DFT results

Tm3O4F in R-3m | r2SCAN meta-GGA | cell volume (hexagonal axes): 1205 Å³ | number of atoms in the cell: 96
rutile TiO2 in P42/mnm | GGA-PBE | conventional cell volume: 64.00 Å³ | number of formula units Z: 2
Pd6Mg2B in P63mc | r2SCAN meta-GGA | unit-cell volume: 262.1 Å³ | number of atoms in the cell: 18
Li4CTe6O in P-62m | MACE-MPA-0 (machine-learned potential) | unit cell volume: 283.2 Å³ | number of atoms in the cell: 12
Mn3Ir3Ge2B in P-62m | r2SCAN meta-GGA | unit cell volume: 121.0 Å³ | number of formula units Z: 1
cubic BaZrO3 in Pm-3m | r2SCAN meta-GGA | cell volume (5 atoms): 74.41 Å³ | volume per atom: 14.88 Å³
TaPbSe2 in P-6m2 | PBE0 | conventional cell volume: 96.80 Å³ | number of atoms in the cell: 4
BeSiP2 in I-42d | HSE06 hybrid DFT | cell volume (Z = 4): 265.3 Å³
In2Sb2Se3Te3 in P2/m | r²SCAN+D3(BJ) | cell volume (10 atoms): 289.5 Å³ | volume per atom: 28.95 Å³
KRhSb in P4/nmm | r²SCAN+rVV10 | volume of the conventional unit cell: 159.0 Å³ | number of formula units Z: 2
YNiAl3 in Pnma | r2SCAN meta-GGA | unit cell volume (20 atoms): 346.8 Å³
Sn4Pd3 in C2/m | r2SCAN meta-GGA | unit cell volume: 289.3 Å³ | number of atoms in the cell: 14